Simulation summary

Within PET-OMAD-S (machine-learned potential), BeCdSSe (Pmm2) is found to have a min. optical phonon freq. at Γ (imag. as negative) of 82.68 cm-1, an average linear thermal expansion coefficient at 300 K of 6.170 10⁻⁶/K, a thermodynamic Grüneisen parameter γ_th at 300 K of 0.702, a constant-pressure heat capacity at 300 K of 87.52 J/(mol K) and a standard entropy at 298.15 K of 117.08 J/(mol K).
Mn6(P3O10)(P2O7)2 (P21/m) was studied in r2SCAN+U, where its energy above the convex hull equals 3 meV per atom, its density of states at the Fermi level equals 0.16 per eV per atom, its unrenormalised electronic heat capacity coefficient equals 13.7 mJ/(mol K²) and its mass per unit volume equals 3.48 g/cc.
Within PBEsol+DMFT, AgCoPd2As2 (P-4m2) (in the RhCoPd2As2 lattice) is found to have an electronic specific heat coefficient C_el/T of 17.772 mJ/(mol K²).
ScMg2 (I4_1/amd) was studied in DFT-r2SCAN, where its energy above the convex hull equals 20 meV per atom, its atomisation energy per atom equals 2.50 eV/atom, its density of states at the Fermi level equals 0.77 per eV per atom, its unrenormalised electronic heat capacity coefficient equals 5.46 mJ/(mol K²) and its mass per unit volume equals 2.23 g/cc.